Simulation summary

[r2SCAN+SOC] lead(II) sulfide [Cmcm, no. 63], electron transport (remark: The undoped crystal's own electrons and holes change the coefficient by 10 μV/K or more up to 10¹⁸ per cm³ at 900 K, and the second set's often at heavier doping and lower temperature too. Those values hang on the gap, and on giving electrons and holes the same relaxation time. r2SCAN usually makes a gap too narrow. HSE06 gives these bands a gap of 1.29 eV): thermoelectric power at 600 K and a carrier density of 1e+18 cm⁻³ = -630 uV/K, thermoelectric power at 600 K and a carrier density of 1e+19 cm⁻³ = -433 uV/K, thermoelectric power at 600 K and a carrier density of 1e+20 cm⁻³ = -244 uV/K, thermoelectric power at 600 K and a carrier density of 1e+21 cm⁻³ = -89 uV/K
[r2SCAN] Pt7CuBi2Sb2 [I4/mmm, no. 139]: enthalpy of formation = -0.3 eV/atom
[r2SCAN+rVV10] carbon dioxide [Pa-3, no. 205]: splitting of the top two valence bands = 0.00 eV
[r2SCAN] Zr4C2SbTe [P-6m2, no. 187]: Bader volume averaged over Zr sites = 13.8 Å3, Bader volume averaged over C sites = 15.9 Å3, Bader volume averaged over Sb sites = 29.5 Å3, Bader volume averaged over Te sites = 28.7 Å3